1T-VTe₂ in P3̄m1; HSE06+D3(BJ) (remark: without LO-TO splitting); highest zone-center phonon 269 cm⁻¹
spinel-structured MgAl₂O₄(001) with a RuAl(110) overlayer; r2SCAN+rVV10 with HSE06 band edges; electron barrier 3.11 eV
ZrGeTe in P4/nmm; DFT (r2SCAN); interband ε2 (0.5 eV) 36; interband ε2 (0.75 eV) 9.7; interband ε2 (1 eV) 5.7; interband ε2 (1.25 eV) 7.3; interband ε2 (1.5 eV) 7.5; interband ε2 (2 eV) 9.3
AlAu₅ in Cmmm; DFT (r2SCAN); lowest optical phonon at the zone centre (negative if imaginary) 43.03 cm⁻¹
a-Si–O (33.3 at.% Si and 66.7 at.% O), hydrogen interstitial defect; hybrid DFT (HSE06) (remark: this method missed its lab check; a learned potential made the glass; HSE06 spreads holes too much in silica; often inside a band); standard deviation over sites of the vertical level above valence band (charge 0 to +1) 0.97 eV
BeLiSb in P6₃mc, T = 600 K; DFT (r2SCAN); lattice thermal conductivity 3.8 W/(m K); isotopically pure lattice thermal conductivity 3.8 W/(m K); lattice thermal conductivity in 100 nm grains 3.0 W/(m K); lattice thermal diffusivity 1.6 mm²/s; isochoric heat capacity 2.35 MJ/(m³ K); heat capacity weighted anharmonic linewidth percent of frequency 6.4
YTc3Si2 in Cmcm, spin-orbit: if heavy; DFT (r2SCAN); logarithmic mean energy of the phonons that couple in r2SCAN, with any correction for spin-orbit coupling 18.0 meV; London penetration depth without defects in r2SCAN, with any correction for spin-orbit coupling 66 nm; coherence length without defects in r2SCAN, with any correction for spin-orbit coupling 151 nm; spread of the superconducting gap over the Fermi surface in r2SCAN, with any correction for spin-orbit coupling 118 %; product of λ and the phonons' mean square energy in r2SCAN, with any correction for spin-orbit coupling 276 meV²; thermodynamic critical field at 0 K 26 mT
CsHSeO₄ in P2₁/c; DFT (r2SCAN); bulk over shear modulus 2.06; longitudinal sound speed 2.69 km/s; transverse sound speed 1.46 km/s; mean sound speed 1.63 km/s; Debye temperature 187 K; minimum lattice thermal conductivity 0.46 W/(m K)